Calculated properties

PBE run on hexagonal Rh₆Sn₅B₂ (#189) finished: volume of the unit cell = 216.1 Å³, number of atoms in the cell = 13, volume per atom = 16.62 Å³
SevenNet-0 (machine-learned potential) run on tetragonal SrCa₆Pb (#123) finished: unit cell volume = 312.4 Å³, number of formula units Z = 1
r2SCAN run on Co2Ag2Cu (R3m) finished: unit cell volume (hexagonal axes, Z = 3) = 207.8 Å³, volume per atom = 13.86 Å³
r2SCAN run on orthorhombic Ni₂PdPt (#65) finished: cell volume V (Z = 2) = 104.5 Å³
r2SCAN+rVV10 run on monoclinic NaSbSe₂ (#9) finished: cell volume (16 atoms) = 435.0 Å³
r2SCAN+rVV10 run on orthorhombic TlPaS₃ (#62) finished: unit cell volume (Z = 4) = 543.0 Å³
r2SCAN+rVV10 run on orthorhombic CsYCdTe₃ (#63) finished: volume of the unit cell = 886.6 Å³, number of formula units Z = 4
r2SCAN+D3(BJ) run on orthorhombic CN₆O (#62) finished: unit-cell volume (32 atoms) = 409.5 Å³, volume per atom = 12.80 Å³
HSE06+D3 run on rhombohedral PdPtBr₄ (#148) finished: volume of the conventional unit cell (hexagonal axes, 54 atoms) = 1413 Å³
PBE run on monoclinic In₂GeSiO₇ (#8) finished: unit cell volume (22 atoms) = 284.0 Å³
r2SCAN+rVV10 run on RbKMg2As2 (P4mm) finished: cell volume V = 164.0 Å³, number of formula units Z = 1
GAM run on orthorhombic Ag₂GeSe₂Te (#44) finished: volume of the unit cell = 369.0 Å³, number of formula units Z = 2, volume per atom = 30.75 Å³
r2SCAN run on orthorhombic YMg₂In₃ (#47) finished: volume of the conventional unit cell (6 atoms) = 142.8 Å³
r2SCAN run on hexagonal Sr₃AlN₃ (#176) finished: volume of the unit cell (14 atoms) = 268.8 Å³, volume per atom = 19.20 Å³
r2SCAN run on monoclinic KMgCuS₂ (#13) finished: conventional cell volume = 236.2 Å³, number of atoms in the cell = 10
r2SCAN+rVV10 run on trigonal HfTiSbSe₆ (#149) finished: conventional cell volume = 222.3 Å³, number of atoms in the cell = 9